DFT results

crystal & symmetry & system & functional & cell spin magnetic moment [Bohr magnetons] & max. atomic spin moment ms [Bohr magnetons] \\
\hline
Ba2O7Si2Zn & No. 15 & H substituting for O (site 4 of 4), 1 in 14 & PBEsol & 1 & 0.097 \\